Simulation summary

At the r²SCAN+rVV10 level, the (111) surface of AuZr in #63 shows a γ_surf of 1.66 J/m².
According to r²SCAN, Mn3Ta2V in #194 has a principal EFG component V_zz at the Ta site of -2.93 ×10²¹ V/m², an EFG asymmetry parameter η at the Ta site of 0.30, a magnitude of e²qQ/h at the Ta site of 225 MHz, a highest nuclear quadrupole resonance frequency of tantalum of 47.7 MHz, a principal EFG component V_zz at the V site of -2.51 ×10²¹ V/m² and an EFG asymmetry parameter η at the V site of 0.21.
According to r²SCAN with HSE06 band edges, substitutional C on the N site (C_N) in Ba2HN in #166 has a number of unpaired spins in charge state +2 of 1, a number of unpaired spins in charge state +1 of 2 and a number of unpaired spins in charge state 0 of 1.
At the HSE level, 2H-S2Ta shows a largest absolute integrated magnetization in any Ta atomic sphere of 0.37 Bohr magnetons.
According to r²SCAN+rVV10 with HSE06 band edges, Nb vacancy in Nb3SBr7 in P3m1 (remark: further charges may be stable) has an ε(-/2-) − E_v of 1.59 eV and an E_c − ε(-/2-) of 0.01 eV.
At the HSE06+SOC level, the interface of In0.875Al0.125As0.25P0.75 with In0.5625Al0.375Ga0.0625As0.625P0.375, coherently strained to (001)-oriented InP shows an electron barrier from In0.875Al0.125As0.25P0.75 into In0.5625Al0.375Ga0.0625As0.625P0.375 of 0.159 eV, a hole barrier from In0.875Al0.125As0.25P0.75 into In0.5625Al0.375Ga0.0625As0.625P0.375 of -0.057 eV, a calculated band gap of In0.875Al0.125As0.25P0.75 of 1.354 eV and a calculated band gap of In0.5625Al0.375Ga0.0625As0.625P0.375 of 1.456 eV.
According to r²SCAN with HSE06 band edges, substitutional N on the O site (N_O) in Nb2O13Se4 in #7 (crystallographic site 2a located at 0.18, 0.01, 0.05) has a zero-phonon line for electron capture in charge state 0 of 2.62 eV, a Franck-Condon shift d_FC for capture of an electron by a center of charge 0 of 1.38 eV, a ⟨ħω⟩ (e⁻ capture, initial q = 0) of 60 meV, a lower bound on the electron–phonon coupling strength (Huang–Rhys S) for electron capture at defect charge 0 of 22.9, a classical barrier for nonradiative electron capture in the 0 charge state of 0.28 eV and a luminescence peak if a centre of charge 0 captures an electron radiatively of 1.25 eV.
At the r²SCAN+U level, MnCr2SnO6 in R3 shows a convex hull distance ΔE_hull of 81 meV per atom, a crystallographic density D_x of 5.78 g/cm3 and a heat of formation with spin-orbit effects included of -2.143 eV per atom.